DFT (r2SCAN) predicts that LiTiSiN3 (Cc) has a magnetic moment of 0.00 μB per formula unit.

DFT-PBE gives TiTaNbCo9 (Amm2) (remark: another spin order may be lower) a total spin moment per formula unit of 5.69 μB.

r²SCAN+rVV10 gives Ti3Ni2Sn3 (No. 156) a total spin moment of 0.00 μB per formula unit.

r²SCAN+rVV10 predicts that K3CrPu2Se6 (No. 12) has a net magnetic moment of 13.00 μB per formula unit.

DFT (r2SCAN) predicts that BaSrLa2Co4O10 (No. 139) (remark: doubtful: the run may have ended in a false, metastable or unconverged electronic or spin state; another spin order may be lower) has a total magnetic moment per formula unit of 12.57 μB.

DFT-PBEsol gives AlZr4N3 (No. 194) a net magnetisation of 0.00 μB per formula unit.

r²SCAN+D4 predicts that GeSe (No. 58) has a net magnetic moment of 0.00 μB/formula unit.

r²SCAN+rVV10 predicts that La3SbO (No. 221) has a net moment of 0.00 μB/formula unit.

DFT-PBE predicts that Li3Sr5Ag (No. 107) has a total spin moment of 0.00 μB/formula unit.

DFT (r2SCAN) predicts that NbReB2 (No. 38) has a total spin moment of 0.00 μB/formula unit.

DFT (r2SCAN) gives CaY2Sb2Te (No. 71) a magnetic moment of 0.00 μB/formula unit.

DFT (r2SCAN) predicts that Sr8Ir4Fe3Co (R3m) (remark: another spin order may be lower) has a magnetic moment per formula unit of 11.07 μB.

r²SCAN+rVV10 predicts that Sr2CuO2IBr (No. 107) has a magnetic moment of 0.00 μB per formula unit.

DFT (r2SCAN) gives Ba2ScO2(BO3) (Ima2) a total spin moment of 0.00 μB/formula unit.

r²SCAN+rVV10 predicts that KNa2Sb (No. 225) has a total magnetic moment per formula unit of 0.00 μB.

r²SCAN+U predicts that LiMoO3 (No. 9) (remark: the magnetic order is undecided) has a magnetic moment of 0.00 μB per formula unit.

r²SCAN+rVV10 predicts that B2 TiAu (Pm-3m) (remark: doubtful; another spin order may be lower) has a magnetic moment of 1.14 μB/formula unit.

MN15-L gives FeSe (No. 194) (remark: other calculations of this phase find no net moment) a net moment of 3.37 μB/formula unit.

r²SCAN+U gives Sr2LaCoO5 (No. 11) a net magnetic moment of 0.00 μB per formula unit.

r²SCAN+D4 gives Tm2CdS4 (Fd-3m) (remark: 4f moments left out) a magnetic moment of 0.00 μB per formula unit.

DFT-PBE predicts that CsCuZrTe3 (No. 63) has a net moment of 0.00 μB/formula unit.

DFT (r2SCAN) predicts that V2CoIr (No. 123) has a net magnetisation per formula unit of 0.00 μB.

r²SCAN+rVV10 predicts that NiPtTaTe2 (No. 62) has a net moment of 0.00 μB/formula unit.

DFT-PBEsol predicts that Mn3AuN (No. 115) has a magnetic moment of 0.00 μB/formula unit.

r²SCAN+rVV10 gives rock salt CsH a magnetic moment of 0.00 μB/formula unit.

r²SCAN+rVV10 predicts that K3SnTe3 (No. 12) has a net moment per formula unit of 0.00 μB.

DFT (r2SCAN) predicts that YbB2C2 (P4/mbm) (remark: the magnetic order is undecided) has a magnetic moment per formula unit of 0.33 μB.

DFT-PBE predicts that NbCO4 (Cmm2) has a magnetic moment per formula unit of 0.00 μB.

r²SCAN+rVV10 predicts that Au3ScO6 (No. 164) has a total spin moment per formula unit of 0.00 μB.

DFT (r2SCAN) gives K2CN2 (No. 12) a net moment per formula unit of 0.00 μB.

DFT (r2SCAN) predicts that LuPd2Zn (Fm-3m) has a total magnetic moment of 0.00 μB/formula unit.

DFT (r2SCAN) gives Fe2Ir3RhPt3 (No. 8) (remark: not the ground state) a net magnetic moment of 8.22 μB/formula unit.